Crystal  Symmetry  Theory  Result
TaMoSTe3  P3m1, trigonal  rev-vdW-DF2  volume of the conventional unit cell (6 atoms) 145.5 Å³; volume per atom 24.25 Å³
zirconium tantalum aluminum carbide ZrTaAlC  P6_3mc, hexagonal  DFT (LDA)  volume of the conventional unit cell 121.2 Å³; number of atoms in the cell 8; volume per atom 15.15 Å³
tantalum niobium selenide Ta2NbSe6  C2/m, monoclinic  r2SCAN+rVV10  volume of the conventional unit cell (18 atoms) 408.1 Å³
Cu2HgSnSe2Te2  Fmm2, orthorhombic  DFT-PBEsol  volume of the conventional unit cell (Z = 4) 856.3 Å³
zirconium cobalt nickel phosphide ZrCoNi2P  Pmma, orthorhombic  r2SCAN+rVV10  volume of the conventional unit cell 259.8 Å³; number of atoms in the cell 20
strontium calcium fluoride SrCaF4  P4/mmm, tetragonal  DFT-PBEsol  volume of the conventional unit cell 87.86 Å³; number of formula units Z 1; volume per atom 14.64 Å³
antifluorite Li2Te  Fm-3m, cubic  PET-MAD-S 1.6 (machine-learned potential)  volume of the conventional unit cell (Z = 4) 274.0 Å³
Na2Dy2Cu4Sc2S9  C2/m, monoclinic  DFT-r2SCAN  volume of the conventional unit cell (38 atoms) 735.7 Å³
chromium vanadium oxide CrVO4  Pnc2, orthorhombic  DFT-r2SCAN  volume of the conventional unit cell (12 atoms) 116.4 Å³; volume per atom 9.700 Å³
V4C3O  Cmmm, orthorhombic  DFT-r2SCAN  volume of the conventional unit cell 144.2 Å³; number of atoms in the cell 16
tin silicide Sn2Si3  C2/m, monoclinic  DFT-PBEsol  volume of the conventional unit cell 501.7 Å³; number of atoms in the cell 20
FeSbSe  P2_1/c, monoclinic  DFT-r2SCAN  volume of the conventional unit cell (12 atoms) 215.8 Å³
Ta8ZrNb intermetallic  P-1, triclinic  MACE-MPA-0 (machine-learned potential)  volume of the conventional unit cell 187.1 Å³; number of atoms in the cell 10
KMg2Cd2Bi3 intermetallic  R-3m, rhombohedral  PBEsol+D3(BJ)  volume of the conventional unit cell (hexagonal axes, 24 atoms) 713.2 Å³; volume per atom 29.72 Å³
CsNiPb4 intermetallic  I4/mcm, tetragonal  DFT-r2SCAN  volume of the conventional unit cell (24 atoms) 811.9 Å³
Mn7Fe3 intermetallic  P2_1, monoclinic  DFT-r2SCAN  volume of the conventional unit cell 269.4 Å³; number of atoms in the cell 20; volume per atom 13.47 Å³
ZnGeAs2  R3m, rhombohedral  PET-MAD-S 1.6 (machine-learned potential)  volume of the conventional unit cell (hexagonal axes, 12 atoms) 273.7 Å³
Sc8SbSi7O28  Cm, monoclinic  DFT-PBEsol  volume of the conventional unit cell 1028 Å³; number of atoms in the cell 88
hafnium oxide Hf4O  Cmce, orthorhombic  DFT-r2SCAN  volume of the conventional unit cell 364.8 Å³; number of formula units Z 4; volume per atom 18.24 Å³
rubidium cadmium iridium chloride RbCdIrCl6  P312, trigonal  DFT-PBEsol  volume of the conventional unit cell 263.3 Å³; number of atoms in the cell 9; volume per atom 29.26 Å³
cesium chromium sulfide Cs4Cr2S5  P-1, triclinic  r2SCAN+rVV10  volume of the conventional unit cell 696.5 Å³; number of atoms in the cell 22
magnesium tin oxide MgSn2O3  Pnma, orthorhombic  DFT-r2SCAN  volume of the conventional unit cell 375.8 Å³; number of formula units Z 4
Al2Te2Se  Cc  r2SCAN+rVV10  volume of the conventional unit cell (20 atoms) 585.8 Å³; volume per atom 29.29 Å³
Co2Fe3Nb(PO4)6  R3  r2SCAN+U  volume of the conventional unit cell (hexagonal axes, Z = 3) 1322 Å³
Sr2CuNiO4  P4/mmm  DFT-r2SCAN  volume of the conventional unit cell (8 atoms) 103.5 Å³; volume per atom 12.94 Å³
Ba2Ca(BO3)2  R-3m  DFT-r2SCAN  volume of the conventional unit cell (hexagonal axes, Z = 3) 456.4 Å³
calcium bismuth niobium oxide CaBi2NbO6  R3, rhombohedral  DFT-r2SCAN  volume of the conventional unit cell (hexagonal axes) 432.4 Å³; number of formula units Z 3; volume per atom 14.41 Å³
CaYSeS  R3m, rhombohedral  DFT-PBEsol  volume of the conventional unit cell (hexagonal axes) 269.3 Å³; number of atoms in the cell 12
C4H6N2Te3  P2_1/c, monoclinic  r2SCAN+D3(BJ)  volume of the conventional unit cell (120 atoms) 1878 Å³
iron tantalum germanide Fe2TaGe  Fm-3m, cubic  DFT-r2SCAN  volume of the conventional unit cell (Z = 4) 204.7 Å³
Y2CuGe6  Amm2  DFT-r2SCAN  volume of the conventional unit cell (Z = 2) 349.4 Å³
niobium nitride NbN  P6_3mc, hexagonal  PET-MAD-S 1.6 (machine-learned potential)  volume of the conventional unit cell 52.32 Å³; number of formula units Z 2